DFT results

* MgInAlS<sub>4</sub> (space group P4<sub>1</sub>22): r2SCAN+rVV10 net moment per formula unit 0.00 μB
* LiMgOF (space group P4/nmm): r²SCAN net moment per formula unit 0.00 μB
* CoIr2Pd2 (space group I4/mmm): DFT-LDA (remark: another spin order may be lower) net moment per formula unit 1.07 μB
* In<sub>2</sub>RuAlO<sub>6</sub> (space group R-3): HSE (remark: another spin order may be lower) net moment per formula unit 1.0 μB
* Gd<sub>3</sub>YO<sub>6</sub> (space group Ia-3): r²SCAN net moment per formula unit 0.00 μB
* Bi<sub>2</sub>Zn<sub>3</sub>S<sub>6</sub> (space group I-43m): r2SCAN+rVV10 net moment per formula unit 0.00 μB
* PtTe (space group P-3m1): r2SCAN+D4 net moment per formula unit 0.00 μB
* TaIr<sub>3</sub>B (space group Pm-3m): r²SCAN net moment per formula unit 0.00 μB